Simulation summary

r2SCAN+U+rVV10 run on NiZrSnO6 (space group Pna21) finished: conventional cell volume = 380.9 Å³, number of atoms in the cell = 36, volume per atom = 10.58 Å³
DFT-LDA run on YSc2In3Te6 (space group C2/m) finished: conventional cell volume = 701.5 Å³, number of formula units Z = 2
HSE06+D3 run on InSiS3 (space group P-31m) finished: conventional cell volume = 207.8 Å³, number of formula units Z = 2
GAM run on HgBe7S5Se3 (space group P3m1) finished: conventional cell volume = 279.3 Å³, number of formula units Z = 1